First-principles data

| compound | symmetry | theory | result |
|---|---|---|---|
| Ta2BSb | P6_3/mmc | r2SCAN meta-GGA | mean Bader basin volume (Ta) 14.0 Å³; mean Bader basin volume (B) 12.8 Å³; mean Bader basin volume (Sb) 24.4 Å³ |
| Sn4SiTe6 | Cc | r2SCAN+rVV10 | mean Bader basin volume (Sn) 30.4 Å³; mean Bader basin volume (Si) 15.7 Å³; mean Bader basin volume (Te) 42.9 Å³ |
| BiAuAs | P3m1 | r2SCAN meta-GGA | mean Bader basin volume (Au) 23.1 Å³; mean Bader basin volume (Bi) 25.4 Å³; mean Bader basin volume (As) 22.1 Å³ |
| Zn2RuLa2 | C2/m | r2SCAN meta-GGA | mean Bader basin volume (La) 25.0 Å³; mean Bader basin volume (Ru) 23.4 Å³; mean Bader basin volume (Zn) 22.3 Å³ |
| Ba8Pd5Au | I-4 | r2SCAN meta-GGA | mean Bader basin volume (Ba) 30.2 Å³; mean Bader basin volume (Pd) 39.3 Å³; mean Bader basin volume (Au) 41.3 Å³ |
| CrBaCsO4 | P2_1/m | r2SCAN+U | mean Bader basin volume (Cs) 37.4 Å³; mean Bader basin volume (Ba) 24.9 Å³; mean Bader basin volume (Cr) 7.7 Å³; mean Bader basin volume (O) 18.2 Å³ |
| InZn3Sr3 | C2/m | r2SCAN meta-GGA | mean Bader basin volume (Sr) 23.5 Å³; mean Bader basin volume (Zn) 33.7 Å³; mean Bader basin volume (In) 34.1 Å³ |
| Rh4La3Si2 | C2/m | r2SCAN meta-GGA | mean Bader basin volume (La) 21.9 Å³; mean Bader basin volume (Rh) 23.4 Å³; mean Bader basin volume (Si) 15.6 Å³ |
| AmCuCsS3 | Cmcm | r2SCAN+rVV10 | mean Bader basin volume (Cs) 35.9 Å³; mean Bader basin volume (Cu) 13.3 Å³; mean Bader basin volume (Am) 18.6 Å³; mean Bader basin volume (S) 29.3 Å³ |
| Al2Zn9Ba3 | Immm | r2SCAN meta-GGA | mean Bader basin volume (Ba) 27.5 Å³; mean Bader basin volume (Zn) 22.7 Å³; mean Bader basin volume (Al) 17.0 Å³ |
| Ir3NbTi4 | Pmmm | r2SCAN meta-GGA | mean Bader basin volume (Ti) 9.5 Å³; mean Bader basin volume (Nb) 17.9 Å³; mean Bader basin volume (Ir) 22.0 Å³ |
| Co2Ag2F7 | I4_1/amd | r2SCAN+U | mean Bader basin volume (Ag) 17.7 Å³; mean Bader basin volume (Co) 8.5 Å³; mean Bader basin volume (F) 12.8 Å³ |